ZrPd in P4/nmm by PET-OMat-S (machine-learned potential) → cell volume V (Z = 2) 76.00 Å³
intermetallic Fe$_2$CoPt in No. 160 by PET-OMat-S (machine-learned potential) → conventional cell volume (hexagonal axes) 154.0 Å³, number of atoms in the cell 12, volume per atom 12.84 Å³
Ag2AuIn4 in C2/m by MS-PBEl → cell volume V (14 atoms) 321.1 Å³, volume per atom 22.93 Å³
Ir$_2$Te$_2$BrCl in No. 25 by r²SCAN+rVV10 → cell volume 146.6 Å³, number of formula units Z 1
Cs$_3$NdMo$_3$O$_{12}$ (cesium neodymium molybdenum oxide) in No. 62 by r²SCAN → unit cell volume (76 atoms) 1532 Å³
ordered GaTe$_{0.5}$Se$_{0.5}$ in No. 156 by PBE+D3(BJ) → cell volume 435.1 Å³, number of atoms in the cell 16
Ga$_4$AlAs$_5$ (gallium aluminum arsenide) in No. 160 by r²SCAN → cell volume V (hexagonal axes) 683.1 Å³, number of formula units Z 3, volume per atom 22.77 Å³
intermetallic IrCoNi$_4$Al$_6$ in No. 107 by GGA-PBEsol → conventional cell volume 287.7 Å³, number of formula units Z 2, volume per atom 11.99 Å³
intermetallic La$_5$Ga$_2$Sn in No. 140 by PET-OMat-S (machine-learned potential) → conventional cell volume (32 atoms) 990.6 Å³, volume per atom 30.95 Å³
Y$_6$Bi$_5$Te$_7$ (yttrium bismuth telluride) in No. 21 by r²SCAN+rVV10 → unit cell volume (Z = 2) 1059 Å³, volume per atom 29.42 Å³
PtBaTeO$_6$ in No. 149 by GGA-PBEsol → unit cell volume (9 atoms) 138.1 Å³, volume per atom 15.35 Å³
ThPd5 in C2/m by r²SCAN → cell volume 208.0 Å³, number of formula units Z 2